At the r2SCAN level, cubic BMg8Pt4 (Fd-3m, cubic) shows a partial DOS of Pt 5d states at EF per eV and Pt atom of 0.10 and a partial DOS of B 2p states at EF per eV and B atom of 0.24. According to r2SCAN+rVV10, orthorhombic AsCaSbSrZn (Cmc21, orthorhombic) has a u_rms(Zn) along a at 298 K of 0.102 Å, a r.m.s. amplitude of vibration of zinc parallel to the b axis at 298 K of 0.108 Å, a root-mean-square displacement of zinc along the c axis at 298 K of 0.120 Å, a u_rms(Sb) along a at 298 K of 0.086 Å, a r.m.s. amplitude of vibration of antimony parallel to the b axis at 298 K of 0.097 Å and a root-mean-square displacement of antimony along the c axis at 298 K of 0.095 Å. At the r2SCAN level, BaY2PdO5 (P4/mbm) (at 300 K) shows a frequency at which the normalised accumulated lattice thermal conductivity reaches 50% of 70 cm-1 and a frequency at which the normalised accumulated lattice thermal conductivity reaches 90% of 305 cm-1. At the HSE06 level, orthorhombic AsBaMgPSr (Cmc21, orthorhombic) shows a theoretical smallest valence-to-conduction band separation at the same k-point of 1.79 eV and a theoretical band gap including spin-orbit coupling of 1.54 eV. At the r2SCANh level, orthorhombic Cd3SSe2 (Imm2, orthorhombic) shows a theoretical VBM–CBM gap of 1.7 eV. According to r2SCAN+U, Mg14NiFeO16 (Pmmm) has a convex hull distance ΔE_hull of 9 meV per atom and a theoretical density of 3.95 g/cm³. According to r2SCAN, Na2FeNiAs2 (P-4m2) has an atomic volume of 18 Å³/atom. According to LDA, monoclinic Ba3CdPb2Sr2Te8 (C2/m, monoclinic) has a theoretical VBM–CBM gap of 0.3 eV.